Simulation summary

r2SCAN+U gives manganese dioxide in P2/m, monoclinic a total magnetic moment of 2.00 μB/formula unit.
DFT-r2SCAN predicts that Ni₉Si₁₆ in Fm-3m, cubic has a total magnetic moment of 0.00 μB/formula unit.